Computed values

Formula, Symmetry, Theory, Result
Sc2Au2Ga, P4/mbm, r2SCAN meta-GGA, mean Bader charge on scandium atoms 1.66 e; mean Bader charge on gold atoms -1.54 e; mean Bader charge on gallium atoms -0.23 e
tetragonal Sr2Pt4Ge3As, P-4m2, r2SCAN meta-GGA, mean Bader charge on strontium atoms 1.44 e; mean Bader charge on platinum atoms -0.95 e; mean Bader charge on germanium atoms 0.33 e; mean Bader charge on arsenic atoms -0.06 e
La5Cu2Ag5, C2/m, r2SCAN meta-GGA, mean Bader charge on lanthanum atoms 1.38 e; mean Bader charge on copper atoms -0.70 e; mean Bader charge on silver atoms -1.10 e
monoclinic Tl2LaCeSe4, P2/m, r2SCAN+rVV10, mean Bader charge on thallium atoms 0.56 e; mean Bader charge on lanthanum atoms 1.83 e; mean Bader charge on cerium atoms 1.79 e; mean Bader charge on selenium atoms -1.19 e
NiGa2Al6, P-62m, r2SCAN meta-GGA, mean Bader charge on nickel atoms -4.18 e; mean Bader charge on gallium atoms -1.85 e; mean Bader charge on aluminum atoms 1.31 e
rhombohedral CsHgIn2Br8, R-3, r2SCAN+rVV10, mean Bader charge on cesium atoms 0.87 e; mean Bader charge on mercury atoms 0.47 e; mean Bader charge on indium atoms 1.44 e; mean Bader charge on bromine atoms -0.53 e
monoclinic Ca11Al14O32, C2, r2SCAN meta-GGA, mean Bader charge on calcium atoms 1.62 e; mean Bader charge on aluminum atoms 2.56 e; mean Bader charge on oxygen atoms -1.67 e
tetragonal Ta3Mn2, P4/mmm, r2SCAN meta-GGA, mean Bader charge on tantalum atoms 0.49 e; mean Bader charge on manganese atoms -0.74 e